DFT results

r2SCAN+rVV10 gives AcPtI in P3̄m1, #164 a cell volume (Z = 2) of 208.8 Å³.
DFT-r2SCAN gives layered perovskite Sr₂Nb₂O₇ in Cmc2₁, #36 a cell volume of 610.7 Å³ and a number of atoms in the cell of 44.
DFT-PBE predicts that CaFe₂S₄ in I4₁/amd, #141 has a cell volume of 518.1 Å³, a number of atoms in the cell of 28 and a volume per atom of 18.50 Å³.
DFT-r2SCAN predicts that LaNiBi in F-43m has a cell volume (12 atoms) of 301.4 Å³.
DFT-PBEsol gives CuIn₅ in P4/mmm, #123 a cell volume of 135.9 Å³ and a number of atoms in the cell of 6.
SevenNet-0 (machine-learned potential) predicts that CsInSe in P4/nmm, #129 has a cell volume (Z = 2) of 228.1 Å³.
DFT-PBE predicts that Mg₂CuZnO₄ in R3m, #160 has a cell volume (hexagonal axes) of 235.2 Å³ and a number of formula units Z of 3.
DFT-PBEsol gives ordered YSc₀.₅In₀.₅N₂ in R3̄m, #166 a cell volume (hexagonal axes) of 313.5 Å³ and a number of atoms in the cell of 24.
DFT (LDA) gives NbWO₄ in I4̄m2, #119 a cell volume of 128.8 Å³ and a number of atoms in the cell of 12.
DFT-r2SCAN predicts that Sr2Ti6O13 in C2/m has a cell volume (42 atoms) of 514.1 Å³ and a volume per atom of 12.24 Å³.
DFT-r2SCAN predicts that CdGaSbTe in R3m, #160 has a cell volume (hexagonal axes, Z = 3) of 382.3 Å³.
DFT-r2SCAN gives Al2Ga4N2P3As in P1 a cell volume (Z = 1) of 206.2 Å³.